Calculated properties

formula, symmetry, system, theory, remark, E_form (EF at midgap) [eV]
Bi6WO12, R-3, "C on O's site, site 18f at 0.04 0.17 0.88, in the growth that favours it most", r²SCAN+rVV10 with HSE06 band edges, further charges may be stable, 5.01
tungstenite (WS2), No. 194, "P at an interstitial site, under the most favorable growth conditions for the defect", r²SCAN+rVV10 with HSE06 band edges, -, 3.04
cubic Ga7AlP8, No. 216, "Cr dopant on a Ga site, 4a site (0, 0, 0), most favorable growth conditions for the defect", r²SCAN with HSE06 band edges, -, 1.41
orthorhombic Zn2GaO2N, No. 36, "C dopant on an O site, chemical potential limit: equilibrium with host decomposition phases", r²SCAN with HSE06 band edges, further charges may be stable, 4.26
tetragonal Ga2SbP, No. 122, "Ga vacancy, under the most favorable growth conditions for the defect", r²SCAN with HSE06 band edges, -, 2.17
LiNbO3-type ZnTiO3, No. 161, "O interstitial, under the most favorable growth conditions for the defect", r²SCAN with HSE06 band edges, -, 3.32
orthorhombic Cu2SiSeS2, No. 44, "F dopant on a Se site, under the most favorable growth conditions for the defect", r²SCAN with HSE06 band edges, -, 1.72
orthorhombic NaCuTiS3, No. 62, "S interstitial, under the most favorable growth conditions for the defect", r²SCAN with HSE06 band edges, further charges may be stable, 1.44
Ba4Bi2O, I4mm, "O vacancy, in the growth that favours it most", r²SCAN+rVV10 with HSE06 band edges, further charges may be stable, -0.37
low quartz (SiO2), -, "F dopant on an O site, under the most favorable growth conditions for the defect", r²SCAN with HSE06 band edges, -, 1.06
hexagonal W2MoSe2S4, No. 187, "Mn dopant on a W site, under the most favorable growth conditions for the defect", r²SCAN+rVV10 with HSE06 band edges, -, 1.90
monoclinic CuBSeS, No. 9, "Si dopant on a B site, under the most favorable growth conditions for the defect", r²SCAN with HSE06 band edges, -, 1.79